Calculated properties

| compound | symmetry | theory | inverse volume compressibility [GPa] |
|---|---|---|---|
| LaRhAsN | P4/nmm, No. 129 | r2SCAN | 142 |